DFT results

1. Ag(HF2)F3 [P-1]: r2SCAN+rVV10 E_hull 43 meV atom⁻¹, E_coh 2.54 eV atom⁻¹, calculated density 4.06 g/cm3